Computed values

DFT (r2SCAN) run on Y3RhGa5 (P-62m) finished: mean Bader charge (Y) = 1.60 e, mean Bader charge (Rh) = -1.33 e, mean Bader charge (Ga) = -0.70 e
r2SCAN+U run on FeRhO4 (P21/c) finished: mean Bader charge (Fe) = 1.99 e, mean Bader charge (Rh) = 1.81 e, mean Bader charge (O) = -0.95 e